Computed values

| Compound | Symmetry | Case | Theory | Remark | Result |
|---|---|---|---|---|---|
| HfTiO4 | P-1 | interstitial H | r2SCAN with HSE06 band edges | further charges may be stable | emission FWHM at 300 K for hole capture in charge state 0 0.56 eV |
| CdAl4Sb4S | R3m | Fe on Al's site, site 3a at 0 0 0.39 | r2SCAN+rVV10 with HSE06 band edges | - | emission linewidth at 300 K for electron capture by the 0 charge state 0.21 eV |
| Ag2Cd3P10 | R3m | Se on P's site, site 9b at 0.18 0.82 0.24 | r2SCAN with HSE06 band edges | - | emission FWHM at 300 K for hole capture in charge state 0 0.29 eV |
| Zn2SnSiAs4 | I-4 | P incorporated on the Si sublattice | r2SCAN with HSE06 band edges | - | emission FWHM at 300 K for hole capture in charge state 0 0.23 eV |